DFT results

Q: What does r²SCAN+SOC give for holes in mixed-valence perovskite CsAuI₃ (remark: The undoped crystal's own electrons and holes change the coefficient by 10 μV/K or more up to 10¹⁹ per cm³ at 600 K and up to 10¹⁹ at 900 K, and the second set's often at heavier doping and lower temperature too. Those values, of which some even have their sign reversed, hang on the gap, and on giving electrons and holes the same relaxation time. r2SCAN usually makes a gap too narrow. HSE06 gives these bands a gap of 0.73 eV)?
A: The maximum PF/τ at 300 K is 18 ×10¹⁰ W/(m K² s), the maximum PF/τ at 600 K is 33 ×10¹⁰ W/(m K² s) and the maximum PF/τ at 900 K is 42 ×10¹⁰ W/(m K² s).

Task: estimate the HSE06 result for rhombohedral Fr₂In(IO₃)₆ (R3̄).
Answer: calculated band gap in one spin channel 4.96 eV

Q: What does r²SCAN+rVV10 give for monoclinic PtCr₂O₈ (C2/m)?
A: The dE_g/dP is -4.8 meV/GPa, the calculated dE_g/d ln V is 0.14 eV, the calculated dE_g^dir/d ln V is 0.35 eV and the bulk modulus B is 28.3 GPa.

Task: estimate the optB86b-vdW result for Sn2S3 (C2/m).
Answer: DOS near EF (about ±0.2 eV) 0.283 states/eV per atom

Task: estimate the r2SCAN result for tetragonal HfRh₅Si (P4/mmm).
Answer: N(EF) with SOC 0.65 per eV per atom and cohesive energy with SOC 5.98 eV atom⁻¹

Task: estimate the r2SCAN result for CrMnAs (F-43m).
Answer: Js 0.019 T and spin polarization of the density of states at the Fermi level 77 %

Q: What does r2SCAN give for orthorhombic MgAg₆Zn₅ (Immm)?
A: The unscreened plasma energy of the conduction electrons is 8.38 eV, the minimum Drude plasma frequency over polarization directions is 8.05 eV, the −Re(ε)/Im(ε) at a wavelength of 633 nm is 2.8, the solar absorptance of an opaque sample is 18 %, the fraction of daylight transmitted by a 10-nm-thick film is 41 % and the bandwidth of hyperbolic dispersion is 0.00 eV.

Task: estimate the r2SCAN result for Hf3Zr4Ti (Pmm2).
Answer: net spin moment 0.05 μB per atom